First-principles data

yttrium monosilicide (111) (Cmcm)/HgCdTe2(100) (P-4m2) [zincblende (110)] was studied in r²SCAN+rVV10 (remark: this method failed a lab check: work of separation), where its work of separation equals 1.17 J/m².

niobium diantimonide (20-1) (C2/m)/beryllium silicon nitride (100) (Pna21) was studied in r²SCAN+rVV10 (remark: this method failed a lab check: work of separation), where its work of separation equals 1.52 J/m².

Ta2Te3(20-1) (C2/m)/chromium aluminum carbide (10-10) (P63/mmc) was studied in r²SCAN+rVV10, where its work of separation equals 0.523 J/m², its shortest distance across equals 2.60 Å and its contact potential equals 0.317 eV.

Within r²SCAN+rVV10, MgAs4(100) (P41212)/germanium(110) (Fd-3m) is found to have a work of separation of 1.02 J/m², a shortest distance across of 2.42 Å and an interface dipole of -0.737 eV.

Within r²SCAN+rVV10, P42/mnm MnF2(100) on F-43m GaAs(110) is found to have a work of separation of 0.29 J/m², a shortest distance across of 3.01 Å and an interface dipole of 0.53 eV.

Within r²SCAN+rVV10, Fm-3m Au(111) on I41md TaP(101) is found to have a work of separation of 2.54 J/m², a shortest distance across of 2.35 Å and a contact potential of 0.558 eV.

Within r²SCAN+rVV10, Pnma CaTiO3(001) on Pbam Bi2Al4O9(010) is found to have a work of separation of 0.446 J/m², a shortest distance across of 2.40 Å and an interface dipole of 0.525 eV.

ruthenium aluminide (100) (Pm-3m)/germanium dioxide (100) (P42/mnm), coincidence cell 2 was studied in r²SCAN+rVV10 (remark: this method failed a lab check: work of separation), where its work of separation equals 2.97 J/m².

Within r²SCAN+rVV10, LiGa(111) (Fd-3m)/titanium disilicide (111) (Fddd), coincidence cell 4 is found to have a work of separation of 1.38 J/m², a shortest distance across of 2.49 Å and a contact potential of -1.41 eV.

Within r²SCAN+rVV10, Pnma TiSi(210) on I-42m Zr3GeO8(001) (remark: this method failed a lab check: work of separation) is found to have a work of separation of 1.68 J/m².

P31c Si3N4(10-10) on F-43m GaN(110) was studied in r²SCAN+rVV10, where its work of separation equals 2.79 J/m², its shortest distance across equals 1.71 Å and its interface dipole equals -0.52 eV.

R3m BaTiO3(11-20) on P21/c Ba3As14(010) was studied in r²SCAN+rVV10, where its work of separation equals 0.25 J/m², its shortest distance across equals 1.79 Å and its interface dipole equals -0.76 eV.

Within r²SCAN+rVV10, TiPtGe(110) (F-43m)/indium phosphide (110) (F-43m) is found to have a work of separation of 2.49 J/m², a shortest distance across of 2.43 Å and an interface dipole of 0.0450 eV.

Within r²SCAN+rVV10, a tin(100)/C54-type titanium disilicide (001) stack is found to have a work of separation of 1.77 J/m², a work of adhesion (at most twice the metal's surface energy) of 1.19 J/m², a contact angle of 0 degrees and a spacing of 2.35 Å.

Cu2CdSnTe4(001) (I-42m)/lead selenide (100) (Fm-3m) was studied in r²SCAN+rVV10, where its work of separation equals 0.51 J/m², its shortest distance across equals 2.42 Å and its interface dipole equals 0.47 eV.

Within r²SCAN+rVV10, nickel fluoride (110) (P42/mnm)/magnesium fluoride (110) (P42/mnm) is found to have a work of separation of 1.81 J/m², a shortest distance across of 1.97 Å and an interface dipole of 0.176 eV.